Crystal, Space group, Theory, Result
In5BiSe, "P3m1, no. 156", r2SCAN+rVV10, volume of the conventional unit cell (77 atoms) 2228 Å³
alpha-GeSe, Pnma, rev-vdW-DF2, volume of the conventional unit cell 187.2 Å³; number of formula units Z 4
Sr2Pt5B4, C2/m, DFT (r2SCAN), volume of the conventional unit cell (Z = 2) 340.3 Å³
MgHfIrAl, "F-43m, no. 216", DFT (r2SCAN), volume of the conventional unit cell 266.5 Å³; number of atoms in the cell 16; volume per atom 16.66 Å³
NaBi7Cu7RuO8Se8, "Pm, no. 6", DFT (r2SCAN), volume of the conventional unit cell 569.3 Å³; number of atoms in the cell 32
SrCu2S2, "P-3m1, no. 164", MS0, volume of the conventional unit cell (5 atoms) 92.68 Å³
calcium cyanate (CaC2O2N2), "R32, no. 155", hybrid DFT (HSE06), "volume of the conventional unit cell (hexagonal axes, Z = 9) 713.2 Å³"
Ba3ScAl2O8, "C2/m, no. 12", DFT (r2SCAN), volume of the conventional unit cell (Z = 2) 420.6 Å³; volume per atom 15.02 Å³